| formula | symmetry | functional | remark | B/G | longitudinal wave velocity [km s⁻¹] | shear wave velocity [km s⁻¹] | Debye sound velocity vD [km s⁻¹] | Debye temperature (ΘD) [K] | minimum phonon thermal conductivity [W/mK] |
|---|---|---|---|---|---|---|---|---|---|
| triclinic MnV(PO4)2F2 | No. 2 | r2SCAN+U | - | 1.50 | 5.80 | 3.44 | 3.81 | 497 | 1.4 |
| tetragonal MgRh2IrC | No. 123 | r2SCAN meta-GGA | metallic, and in good metals electrons carry most of the heat | 2.12 | 5.89 | 3.17 | 3.54 | 445 | 1.2 |
| monoclinic Sc2HfNbN4 | No. 10 | r2SCAN meta-GGA | metallic, and in good metals electrons carry most of the heat | 1.45 | 7.95 | 4.76 | 5.27 | 701 | 1.9 |
| hexagonal Zr4SnN3 | No. 194 | r2SCAN meta-GGA | metallic, and in good metals electrons carry most of the heat | 1.75 | 6.69 | 3.81 | 4.23 | 515 | 1.3 |